Q: What does r²SCAN give for the Mn-Pd-Au compound MnPd₅Au₂ [P4/mmm, #123]?
A: The crystal density is 13.11 g/cm³, the cohesive energy (E_coh) is 4.05 eV per atom and the DOS at the Fermi level is 0.74 per eV per atom.

Task: estimate the GGA-PBEsol result for CsRbLi4Br6 [C2/m].
Answer: lowest optical phonon frequency at Γ (imaginary shown as negative) 28.23 1/cm

Task: estimate the PBE+D3(BJ) result for a sheet of BiTaS2Se2 [Cm] (1 layer).
Answer: cleavage energy 0.4 J m⁻²

Task: estimate the the Bethe-Salpeter equation (on r2SCAN's bands, from G0W0's gap) result for delta-AlO(OH) [Pmn2₁, #31] (gap: G0W0).
Answer: calculated E_opt (lowest bright exciton, QP gap from G0W0) 8.94 eV

Q: What does r²SCAN give for GaAlBAs3 [P3m1] (+2% biaxial strain in the (11-20) plane)?
A: The calculated bandgap energy is 0.3 eV.

Q: What does GGA-PBE give for Na2MgBeF6 [Fm-3m]?
A: The crystal density is 3.03 g/cm³, the decomposition energy (negative if stable) is 139 meV/atom and the cohesive energy (E_coh) is 4.46 eV per atom.

Q: What does PET-MAD-S 1.6 (machine-learned potential) give for GaBP2 [R3m]?
A: The isotropic shear modulus μ (Hill approximation) is 81.08 GPa, the VRH-averaged elastic modulus E is 195.9 GPa, the single-crystal elastic constant C11 is 212.5 GPa, the single-crystal elastic constant C12 is 50.89 GPa, the single-crystal elastic constant C13 is 51.19 GPa and the single-crystal elastic constant C33 is 284.1 GPa.

Q: What does r²SCAN give for Hf₂Si (hafnium silicide) [I4/mcm, #140]?
A: The V/N is 19 A^3/atom.

Q: What does r2SCAN, for the best-conducting or the mean polarisation give for the Na-Li-In compound NaLiIn₅ [P4/mmm, #123]?
A: The energy of the lowest-lying plasmon mode for the most conducting or the mean polarization is 11.22 eV.

Task: estimate the r²SCAN result for LiMgPdSn-type CrFeCoAl.
Answer: crystal density 6.80 g/cm³, decomposition energy (negative if stable) 173 meV/atom, cohesive energy (E_coh) 4.22 eV per atom and DOS at the Fermi level 0.15 per eV per atom

Q: What does r2SCAN+rVV10 give for 2H-SnS₂?
A: The me* is 0.46 m0.

Task: estimate the r²SCAN result for beta-OsP₄.
Answer: enthalpy of formation -0.5 eV per atom

Task: estimate the r²SCAN result for RbBF₄ [P4/n, #85].
Answer: magnetization M 0.0 μ_B/atom

Task: estimate the PET-OMat-S (machine-learned potential) result for MgInAlO₄ (magnesium indium aluminum oxide) [R3m, #160].
Answer: isotropic shear modulus μ (Hill approximation) 67.29 GPa, VRH-averaged elastic modulus E 176.2 GPa, single-crystal elastic constant C11 240.4 GPa, single-crystal elastic constant C12 116.8 GPa, single-crystal elastic constant C13 104.1 GPa and single-crystal elastic constant C33 256.8 GPa

Task: estimate the a test of r2SCAN+U+rVV10's magnetic order (no splitting calculated) result for TiCl₃ (titanium chloride) [P1̄, #2].
Answer: average altermagnetic spin splitting (HSE06) 0.000 eV

Task: estimate the GGA-PBEsol result for HfSiSe [P4/nmm].
Answer: resistivity ρ at 300 K 18 μΩ·cm